DFT results

CuNaTe₂ in P2₁/c, No. 14 was studied in DFT (r2SCAN), where its unit cell volume (Z = 4) equals 477.1 Å³ and its volume per atom equals 29.82 Å³.

VAg₂KO₄ in I-42m, No. 121 was studied in r2SCAN+rVV10 (remark: doubtful: it relaxed to a cell whose proportions differ from the given one's by over 8%), where its unit cell volume equals 237.5 Å³ and its number of formula units Z equals 2.